{"compound": "Ir4SiP", "space_group": "P4/mmm, #123", "method": "r2SCAN", "ωp [eV]": 8.25, "RMS Fermi velocity [×10⁵ m/s]": 7.85, "product of electrical resistivity ρ and carrier mean free path λ [×10⁻¹⁶ Ω m²]": 6.79, "smallest principal plasma frequency [eV]": 8.14, "largest principal plasma frequency [eV]": 8.30, "product of resistivity and electron mean free path along the most favourable axis [×10⁻¹⁶ Ω m²]": 6.71}
{"compound": "Cu2HfTe2S", "space_group": "C2/m, #12", "system": "F_Te defect, most favourable growth environment for this defect, position 4i, (x, y, z) = (0.07, 0, 0.79)", "method": "r2SCAN with HSE06 band edges", "formation energy ΔEf with the Fermi level at the center of the bandgap [eV]": 1.74}
{"compound": "Ag2HgGeTe2S2", "space_group": "Fmm2, #42", "system": "positive charge carriers (holes)", "method": "HSE06+SOC", "largest ratio of power factor to scattering time at 300 K with a thermopower of at least 100 μV/K in magnitude [×10¹⁰ W/(m K² s)]": 16}
{"compound": "WCoB", "space_group": "P21/m, #11", "method": "r2SCAN", "reflectance at 450 nm [%]": 56, "reflectance at 550 nm [%]": 58, "reflectance at 633 nm [%]": 59, "reflectance at 650 nm [%]": 60}
{"compound": "Au7GaGe2", "space_group": "Cmmm", "method": "r2SCAN", "computed band gap Eg [eV]": 0.00}
{"compound": "TiIr2", "space_group": "C2/m, #12", "system": "(310) facet", "method": "r2SCAN", "surface energy γ [J m-2]": 2.44}
{"compound": "Ca2Zn3Ga5", "space_group": "Ibam, #72", "method": "r2SCAN", "reflectance at 450 nm [%]": 56, "reflectance at 550 nm [%]": 59, "reflectance at 633 nm [%]": 60, "reflectance at 650 nm [%]": 60}
{"compound": "Nb12Ga3Sn", "space_group": "Pmmm", "method": "r2SCAN", "L*": 80, "redness (a*)": 1, "CIELAB b*": 3, "colour coordinate C* (CIELAB)": 3}
{"compound": "HfZrPd6", "space_group": "P63/mmc", "method": "r2SCAN", "DOS at EF with SOC [per eV per atom]": 0.17}
{"compound": "HfZr2TiS8", "space_group": "P1, #1", "system": "Br_S defect (site 8 of 8), 1 out of 16", "method": "HSE06+D3(BJ)", "ΔE_sub [eV]": 0.35}
{"compound": "YPd2Al", "space_group": "P63/mmc", "method": "r2SCAN", "absorption cross section per unit volume of a small sphere in water from 400 to 700 nm [μm²/μm³]": 29, "absorption cross section per unit volume of a small sphere in water from 700 to 1350 nm [μm²/μm³]": 4.2}
{"compound": "ZrRuCoGa", "space_group": "F-43m, #216", "system": "v_Ga^× defect, vs. pure elements, 32 atoms/cell", "method": "r2SCAN+SOC", "formation energy [eV]": 4.51}
{"compound": "Sn6SiO8", "space_group": "F-43m, #216", "system": "positive charge carriers (holes)", "method": "r2SCAN+SOC", "600 K Seebeck coefficient when doped to 1e+18 carriers per cubic centimeter [μV/K]": 751, "600 K Seebeck coefficient when doped to 1e+19 carriers per cubic centimeter [μV/K]": 552, "600 K Seebeck coefficient when doped to 1e+20 carriers per cubic centimeter [μV/K]": 354, "600 K Seebeck coefficient when doped to 1e+21 carriers per cubic centimeter [μV/K]": 154}
{"compound": "tetragonal BiCoO3", "space_group": "P4mm", "method": "r2SCAN+U", "formation enthalpy [eV per atom]": -1.27}
{"compound": "Cs3Rb2PuO6", "space_group": "C2/m, #12", "method": "r2SCAN", "energy above the ground-state hull [meV atom⁻¹]": 0.0, "atomisation energy per atom [eV per atom]": 4.04, "theoretical density [g/cm3]": 5.73, "formation energy with SOC [eV per atom]": -2.106}
{"compound": "half-Heusler HoNiBi", "method": "r2SCAN", "CBM effective mass [m_e]": 0.59}
{"compound": "FrEuF3", "space_group": "Pm-3m, #221", "method": "r2SCAN", "absorption cross section per unit volume of a small sphere in water from 400 to 700 nm [μm²/μm³]": 6.3, "absorption cross section per unit volume of a small sphere in water from 700 to 1350 nm [μm²/μm³]": 0.50}
{"compound": "Ni (111)/CaF2 (111)", "method": "r2SCAN+rVV10", "remark": "this method failed a lab check: a work of adhesion's change between two substrates", "W_sep [J m-2]": 0.53, "work of adhesion (lesser of the work of separation and twice the metal surface energy) [J m-2]": 0.53, "Young's contact angle [degrees]": 142}
{"compound": "glassy Al-Si-O-N (cation ratio Al:Si = 72:28, N/(N+O) = 0.4)", "method": "r2SCAN+rVV10", "remark": "a learned potential made the glass; this method failed its lab check; its conductivities tend to be low", "AF thermal conductivity at 300 K [W/mK]": 1.42, "thermal diffusivity κ/(ρc) at 300 K [mm²/s]": 0.613}
{"compound": "ordered CrAs0.5P0.5", "space_group": "Pmmn, #59", "method": "r2SCAN", "K0 [GPa]": 106}
{"compound": "Na6UMo4O18", "space_group": "P-1, #2", "method": "HSE06", "computed lowest direct bandgap [eV]": 4.26, "computed fundamental gap including spin–orbit effects [eV]": 4.09, "computed direct band gap with SOC [eV]": 4.10}
{"compound": "Y7O6F9", "space_group": "P2/c, #13", "system": "spin polarisation off", "method": "r2SCAN", "formation enthalpy [eV per atom]": -4.26}
{"compound": "Pd2Pt6B", "space_group": "Fm-3m, #225", "method": "r2SCAN", "V/N [Å^3/atom]": 14.6}
{"compound": "pyrochlore lanthanum stannate", "method": "r2SCAN", "theoretical density [g/cm3]": 6.75, "formation energy with respect to competing phases [meV atom⁻¹]": -120, "atomisation energy per atom [eV per atom]": 5.93}